HSE06+SOC run on LiBaB3S6 (space group Cc), holes finished: Seebeck coefficient at 900 K (doping 1e+18 per cm³) = 758 μV/K, Seebeck coefficient at 900 K (doping 1e+19 per cm³) = 559 μV/K, Seebeck coefficient at 900 K (doping 1e+20 per cm³) = 361 μV/K, Seebeck coefficient at 900 K (doping 1e+21 per cm³) = 163 μV/K
r2SCAN+SOC run on wurtzite MgSe, n-type carriers finished: Seebeck coefficient at 900 K (doping 1e+18 per cm³) = -443 μV/K, Seebeck coefficient at 900 K (doping 1e+19 per cm³) = -250 μV/K, Seebeck coefficient at 900 K (doping 1e+20 per cm³) = -93 μV/K